Simulation summary

[DFT-PBEsol] Zr(SO4)(SeO3) in P3: density = 3.19 g/cm3
[DFT-PBE] NaBF4 in I-42m: density = 2.40 g/cm3, formation energy with respect to competing phases = 7 meV per atom, cohesive energy = 4.94 eV per atom [measured: NaBF4 (orthorhombic, Cmcm): density = 2.47 g/cm³]
[DFT-r2SCAN] orthorhombic PtNa2O3 in Fddd: density = 7.20 g/cm3, formation energy with respect to competing phases = -107 meV per atom, cohesive energy = 4.06 eV per atom
[DFT-r2SCAN] PtRhO4 in P2/m: density = 9.48 g/cm3, formation energy with respect to competing phases = 11 meV per atom, cohesive energy = 4.53 eV per atom, total density of states (TDOS) at EF = 0.37 per eV per atom
[DFT-r2SCAN] orthorhombic GaY3Ge in Cmmm: density = 5.45 g/cm3, formation energy with respect to competing phases = 51 meV per atom, cohesive energy = 4.58 eV per atom, total density of states (TDOS) at EF = 0.39 per eV per atom
[DFT-r2SCAN] hexagonal InNiTm in P-62m: density = 9.85 g/cm3, formation energy with respect to competing phases = 8 meV per atom, total density of states (TDOS) at EF = 0.85 per eV per atom
[DFT-PBE] orthorhombic Ga2YCa in Pmmn: density = 4.41 g/cm3, formation energy with respect to competing phases = 14 meV per atom, cohesive energy = 3.39 eV per atom, total density of states (TDOS) at EF = 0.67 per eV per atom
[vdW-DF-cx] BaCdTe2 in Cmc21: density = 5.88 g/cm3, formation energy with respect to competing phases = 33 meV per atom
[DFT-PBEsol] LaY2PdAg2 in P4/mmm: density = 7.63 g/cm3, total density of states (TDOS) at EF = 0.86 per eV per atom
[DFT-PBEsol] rhombohedral HgBi2F8 in R-3m: density = 8.73 g/cm3
[DFT-r2SCAN] NaCo2P2 in I4/mmm: density = 4.39 g/cm3, formation energy with respect to competing phases = -6 meV per atom, cohesive energy = 3.98 eV per atom, total density of states (TDOS) at EF = 0.34 per eV per atom
[DFT-r2SCAN] hexagonal Hg2La in P6/mmm: density = 11.26 g/cm3, cohesive energy = 2.20 eV per atom, total density of states (TDOS) at EF = 0.70 per eV per atom